According to r2SCANh, orthorhombic Si₁₆BC₁₄N (No. 25) has a conventional cell volume of 331.2 Å³, a number of formula units Z of 1 and a volume per atom of 10.35 Å³. At the r2SCAN level, rhombohedral scandium cobalt fluoride (ScCoF₆) (No. 148) shows a unit cell volume (hexagonal axes, Z = 3) of 316.6 Å³. At the r2SCAN+rVV10 level, orthorhombic Sr-Co-In compound SrCoIn₂ (No. 63) shows a volume of the unit cell of 367.9 Å³ and a number of atoms in the cell of 16. According to r2SCAN+rVV10, monoclinic magnesium mercury oxide (MgHg₃O₄) (No. 5) has a conventional cell volume of 456.3 Å³, a number of formula units Z of 4 and a volume per atom of 14.26 Å³. According to PBEsol, tetragonal Ti-W-Al compound Ti₂WAl (No. 123) has a conventional cell volume of 63.04 Å³, a number of formula units Z of 1 and a volume per atom of 15.76 Å³. According to PBEsol, TiTaAlC (P-6m2) has a cell volume V of 221.5 Å³ and a number of atoms in the cell of 16. According to PW91, orthorhombic magnesium zinc tin oxide (MgZnSnO₄) (No. 74) has a unit cell volume (Z = 4) of 330.7 Å³. According to optB88-vdW, hexagonal titanium sulfide (Ti₂S) (No. 194) has a unit-cell volume of 97.05 Å³ and a number of atoms in the cell of 6. At the r2SCAN level, tetragonal NaAl₂PS₆ (No. 140) shows a unit cell volume of 1025 Å³, a number of atoms in the cell of 40 and a volume per atom of 25.62 Å³. According to PBE, hexagonal niobium tungsten silicide (NbWSi) (No. 189) has a conventional cell volume of 140.1 Å³, a number of formula units Z of 3 and a volume per atom of 15.57 Å³. According to PET-OMat-S (machine-learned potential), orthorhombic Hf-Nb-V-In compound Hf₆Nb₂VIn₃ (No. 65) has a volume of the conventional unit cell of 499.0 Å³, a number of formula units Z of 2 and a volume per atom of 20.79 Å³. According to r2SCAN+rVV10, orthorhombic calcium manganese oxide (Ca₃MnO₄) (No. 36) has a unit cell volume (32 atoms) of 428.5 Å³. At the PET-OMat-S (machine-learned potential) level, orthorhombic BaSrFe₄P₃Br₃ (No. 38) shows a volume of the conventional unit cell (Z = 2) of 548.4 Å³ and a volume per atom of 22.85 Å³. At the PBEsol level, trigonal zirconium titanium platinum silicide (ZrTi₂Pt₃Si₃) (No. 156) shows a cell volume V (9 atoms) of 155.7 Å³. According to optB88-vdW, trigonal Sn₂MoS₃Te₃ (No. 156) has a conventional cell volume (9 atoms) of 238.7 Å³ and a volume per atom of 26.53 Å³. At the r2SCAN+D3(BJ) level, orthorhombic gallium tantalate (No. 60) shows a unit cell volume (Z = 4) of 251.5 Å³ and a volume per atom of 10.48 Å³. According to r2SCAN+U, cubic lutetium uranium fluoride (LuUF₆) (No. 225) has a conventional cell volume of 713.6 Å³ and a number of atoms in the cell of 32. At the r2SCAN+rVV10 level, BeCu2GeSeS3 (Cm) shows a unit cell volume of 282.9 Å³, a number of formula units Z of 2 and a volume per atom of 17.68 Å³. According to r2SCAN+rVV10, orthorhombic magnesium tin selenide (MgSnSe₃) (No. 70) has a conventional cell volume of 1991 Å³ and a number of formula units Z of 16. At the HSE06 level, tetragonal Sr₂TiGeN₄ (No. 99) shows a unit cell volume of 113.2 Å³ and a number of atoms in the cell of 8. At the PBEsol level, monoclinic yttrium zirconium phosphide (YZrP₂) (No. 12) shows a unit cell volume (8 atoms) of 157.6 Å³ and a volume per atom of 19.70 Å³. According to PBEsol, rhombohedral Sn-Pb compound SnPb₃ (No. 160) has a cell volume (hexagonal axes) of 951.3 Å³, a number of formula units Z of 6 and a volume per atom of 39.64 Å³. According to r2SCAN, Hf2TiMoC4 (C2/m) has a volume of the unit cell (16 atoms) of 180.2 Å³. According to vdW-DF3-opt2, orthorhombic barium aluminum silicide (Ba₃Al₂Si₃) (No. 63) has a cell volume (32 atoms) of 899.8 Å³. According to HSE06, rhombohedral RbK₃In₄Sb₄H₄ (No. 160) has a volume of the unit cell (hexagonal axes) of 1431 Å³ and a number of formula units Z of 3. According to MACE-MPA-0 (machine-learned potential), hexagonal diamond (carbon) has a unit cell volume (4 atoms) of 23.13 Å³ and a volume per atom of 5.783 Å³. At the SevenNet-0 (machine-learned potential) level, tetragonal ordered W₀.₄Mo₀.₆ (No. 139) shows a cell volume of 160.9 Å³ and a number of atoms in the cell of 10. At the r2SCAN level, SrCd2Ge2 (I4/mmm) shows a unit cell volume of 239.2 Å³, a number of formula units Z of 2 and a volume per atom of 23.92 Å³. At the rev-vdW-DF2 level, monoclinic palladium tin sulfide (Pd₂SnS₆) (No. 12) shows a unit cell volume (Z = 2) of 349.5 Å³. According to PBEsol, Al4Sb3P (P-43m) has a unit cell volume (8 atoms) of 214.8 Å³. At the PET-OMat-S (machine-learned potential) level, monoclinic Fe-Pd-Ni compound Fe₂Pd₃Ni (No. 12) shows a cell volume V of 155.2 Å³, a number of formula units Z of 2 and a volume per atom of 12.93 Å³. At the PET-OMat-S (machine-learned potential) level, Ag5Al4 (I4/mmm) shows a unit cell volume (18 atoms) of 303.7 Å³.